Calculated properties

hexagonal Mg2PtAl (P6_3/mmc)
functional: r2SCAN
Pt–Al nearest-neighbor distance: 2.51 Å
Mg–Pt nearest-neighbor distance: 2.86 Å

KPm2AgS4 (Cmcm)
functional: r2SCAN+rVV10
Ag–S nearest-neighbor distance: 2.51 Å
Pm–S nearest-neighbor distance: 2.81 Å
K–S nearest-neighbor distance: 3.09 Å

triclinic BaSr3Bi4O12 (P1)
functional: r2SCAN
Bi–O nearest-neighbor distance: 2.12 Å
Sr–O nearest-neighbor distance: 2.51 Å
Ba–O nearest-neighbor distance: 2.65 Å

rhombohedral Ca2Rh3In (R-3m)
functional: r2SCAN
Rh–In nearest-neighbor distance: 2.68 Å
Ca–Rh nearest-neighbor distance: 3.13 Å

C16H13Cl5CoN4 (P-1)
functional: r2SCAN+rVV10
N–H nearest-neighbor distance: 1.03 Å
C–H nearest-neighbor distance: 1.08 Å
C–N nearest-neighbor distance: 1.32 Å
shortest C–C bond length: 1.36 Å
H–Cl nearest-neighbor distance: 2.15 Å
Co–Cl nearest-neighbor distance: 2.25 Å

tetragonal LaIr2As2 (P4/nmm)
functional: r2SCAN
Ir–As nearest-neighbor distance: 2.45 Å
La–As nearest-neighbor distance: 3.27 Å

Ni12GeSb3 (P4/mmm)
functional: r2SCAN
Ni–Ge nearest-neighbor distance: 2.49 Å
shortest Ni–Ni bond length: 2.49 Å
Ni–Sb nearest-neighbor distance: 2.59 Å

trigonal Cs2NaCrCl6 (P-3m1)
functional: r2SCAN+U+rVV10
Cr–Cl nearest-neighbor distance: 2.38 Å
Na–Cl nearest-neighbor distance: 2.68 Å
Cs–Cl nearest-neighbor distance: 3.57 Å

orthorhombic EuAlB3O7 (Cmme)
functional: r2SCAN
B–O nearest-neighbor distance: 1.39 Å
Al–O nearest-neighbor distance: 1.81 Å
Eu–O nearest-neighbor distance: 2.53 Å

tetragonal LaZnSi2 (I4_1/amd)
functional: r2SCAN
shortest Si–Si bond length: 2.33 Å
Zn–Si nearest-neighbor distance: 2.62 Å
La–Si nearest-neighbor distance: 3.17 Å

hexagonal Zr6CuIn2 (P-62m)
functional: r2SCAN
Zr–Cu nearest-neighbor distance: 2.68 Å
Zr–In nearest-neighbor distance: 3.04 Å

triclinic C6H12N5NaO5 (P-1)
functional: r2SCAN+rVV10
Na–O nearest-neighbor distance: 2.35 Å

tetragonal FePt2Zn (I4/mmm)
functional: r2SCAN
Fe–Pt nearest-neighbor distance: 2.67 Å
Pt–Zn nearest-neighbor distance: 2.67 Å

orthorhombic La4Al3Si (Pmm2)
functional: r2SCAN
Al–Si nearest-neighbor distance: 2.60 Å
shortest Al–Al bond length: 2.64 Å
La–Si nearest-neighbor distance: 3.26 Å
La–Al nearest-neighbor distance: 3.27 Å

ScNiZn11 (C2/m)
functional: r2SCAN
Ni–Zn nearest-neighbor distance: 2.48 Å
shortest Zn–Zn bond length: 2.49 Å
Sc–Zn nearest-neighbor distance: 3.02 Å

orthorhombic thallium(I) tetrachlorogallate (Pnma)
functional: r2SCAN+rVV10
Ga–Cl nearest-neighbor distance: 2.17 Å
Tl–Cl nearest-neighbor distance: 3.25 Å

hexagonal SrFe2Rh3 (P6/mmm)
functional: r2SCAN
Fe–Rh nearest-neighbor distance: 2.51 Å
Sr–Fe nearest-neighbor distance: 3.21 Å

Cu2AgGa (Pmmn)
functional: r2SCAN
Cu–Ga nearest-neighbor distance: 2.55 Å
Cu–Ag nearest-neighbor distance: 2.72 Å

tetragonal VRuAg2 (P4/nmm)
functional: r2SCAN
V–Ru nearest-neighbor distance: 2.46 Å
shortest Ag–Ag bond length: 2.88 Å

rhombohedral SrMn3(CO3)4 (R32)
functional: r2SCAN+U
C–O nearest-neighbor distance: 1.28 Å
Mn–O nearest-neighbor distance: 2.12 Å
Sr–O nearest-neighbor distance: 2.51 Å

orthorhombic Zr2Pd3Ga4 (Cmce)
functional: r2SCAN
Pd–Ga nearest-neighbor distance: 2.47 Å
Zr–Ga nearest-neighbor distance: 2.95 Å

orthorhombic V2Mn3Ga3 (Immm)
functional: r2SCAN
V–Mn nearest-neighbor distance: 2.57 Å
Mn–Ga nearest-neighbor distance: 2.63 Å
V–Ga nearest-neighbor distance: 2.63 Å

monoclinic EuTiV2O8 (C2)
functional: r2SCAN
V–O nearest-neighbor distance: 1.66 Å
Ti–O nearest-neighbor distance: 1.93 Å
Eu–O nearest-neighbor distance: 2.46 Å

beta-niobium hemicarbide
functional: r2SCAN
Nb–C nearest-neighbor distance: 2.19 Å

tetragonal Hf4CoAu (P4/mmm)
functional: r2SCAN
Hf–Co nearest-neighbor distance: 2.76 Å
Hf–Au nearest-neighbor distance: 2.97 Å

tetragonal GdTaSi (P4/nmm)
functional: r2SCAN
Ta–Si nearest-neighbor distance: 2.71 Å
Gd–Si nearest-neighbor distance: 2.99 Å

Zr2Zn2Sn (Cmmm)
functional: r2SCAN
shortest Zn–Zn bond length: 2.48 Å
Zn–Sn nearest-neighbor distance: 2.73 Å
Zr–Zn nearest-neighbor distance: 2.85 Å

tetragonal LaIr2Zn2 (P4/mmm)
functional: r2SCAN
shortest Ir–Ir bond length: 2.53 Å
Ir–Zn nearest-neighbor distance: 2.57 Å
La–Ir nearest-neighbor distance: 3.16 Å

cubic Rh7Ir (Fm-3m)
functional: r2SCAN
Rh–Ir nearest-neighbor distance: 2.69 Å
shortest Rh–Rh bond length: 2.69 Å

cubic Sc6CSb2 (Fm-3m)
functional: r2SCAN
Sc–C nearest-neighbor distance: 2.25 Å
Sc–Sb nearest-neighbor distance: 3.19 Å

monoclinic Tl3PuCl6 (P2_1/c)
functional: r2SCAN+U
Pu–Cl nearest-neighbor distance: 2.72 Å
Tl–Cl nearest-neighbor distance: 3.13 Å

triclinic nickel titanium oxide (P1)
functional: r2SCAN+U
Ti–O nearest-neighbor distance: 1.84 Å
Ni–O nearest-neighbor distance: 1.98 Å